We ran DFT-r2SCAN on Sn5Ni2La4 (space group C2/m, #12) and found that its plasma energy is 2.62 eV, its rms band velocity at the Fermi level is 3.55 ×10⁵ m/s, its ρ0λ product is 27.0 ×10⁻¹⁶ Ω m², its lowest plasma frequency ωp is 1.60 eV, its max. plasma freq. is 3.04 eV and its ρλ along the most favorable axis is 20.3 ×10⁻¹⁶ Ω m².
We ran DFT-r2SCAN on the (111) surface of Ni2CuAl (space group P4/mmm) (ending in Ni2CuAl over Ni2CuAl) and found that its mean tensile surface stress (τ11 + τ22)/2 is 2.3 N/m.